First-principles data

* Ga2Se5 [C2/m]: HSE06 + spin-orbit coupling Seebeck coefficient S of the undoped material in its most conductive direction at 900 K -426 μV/K, undoped Seebeck coefficient along the second-best conducting direction at 900 K -487 μV/K, undoped Seebeck coefficient along the third-best conducting direction at 900 K -463 μV/K
* Ba2NdBiO6 [C2/m], holes: r2SCAN + spin-orbit coupling S at carrier concentration 1e+18 cm⁻³ and T = 300 K 751 μV/K, S at carrier concentration 1e+19 cm⁻³ and T = 300 K 553 μV/K, S at carrier concentration 1e+20 cm⁻³ and T = 300 K 360 μV/K, S at carrier concentration 1e+21 cm⁻³ and T = 300 K 187 μV/K
* YAg2Sn2 [I4/mmm]: r2SCAN ⟨V$_{Bader}$⟩(Y) 18.8 Å³, ⟨V$_{Bader}$⟩(Ag) 21.4 Å³, ⟨V$_{Bader}$⟩(Sn) 27.6 Å³
* HgGa4Sb4Te [R3m]: r2SCAN, on the structure from HSEsol, of the electrons alone, at long wavelengths n (r²SCAN) 3.896, r²SCAN-calculated refractive index anisotropy Δn 0.017
* ZnMgO$_{2}$ [P3m1]: r2SCAN position of the strongest Raman peak 652 1/cm, area % of the strongest Raman peak 40, scattering efficiency of the strongest Raman line 20 ×10⁻⁹ per cm per sr, Raman efficiency summed over all modes 51 ×10⁻⁹ per cm per sr, directionally averaged high-frequency permittivity 3.67
* Zn$_{4}$Ag$_{5}$Mg [P4/mmm]: r2SCAN per-atom electron population of the occupied Ag(4d) states 9.9, band center ε_4d − E$_{F}$ of occupied Ag states -5.40 eV, per-atom electron population of the occupied Zn(3d) states 10, band center ε_3d − E$_{F}$ of occupied Zn states -7.83 eV
* NaAlTe2 [I-42d]: HSE06+D3 net magnetization 0.00 μ_B/atom
* monoclinic ZrO2 [P21/c], Ca on Zr's site next to interstitial H: HSE06 (remark: the host may rearrange around Ca_Zr(0)) association energy (isolated defects minus complex) for neutral defects 3.93 eV
* Y4IrSeS2 [P2/m], 193Ir Mössbauer spectrum: r2SCAN Ir isomer shift relative to Ir metal 3.31 mm/s
* In$_{5}$ZnMg$_{4}$ [P4/mmm]: r2SCAN absorption cross section per unit volume of a small sphere in water from 400 to 700 nm 4.8 μm²/μm³, absorption cross section per unit volume of a small sphere in water from 700 to 1350 nm 2.0 μm²/μm³
* Zr3RhN [Cmcm]: r2SCAN imaginary dielectric function ε$_{2}$ (interband only) at 3 eV 11, imaginary dielectric function ε$_{2}$ (interband only) at 5 eV 9.6
* CuAgGeF$_{6}$ [P$\bar{3}$1c]: r2SCAN ⟨V$_{Bader}$⟩(Ag) 20.6 Å³, ⟨V$_{Bader}$⟩(Cu) 13.8 Å³, ⟨V$_{Bader}$⟩(Ge) 5.5 Å³, ⟨V$_{Bader}$⟩(F) 14.1 Å³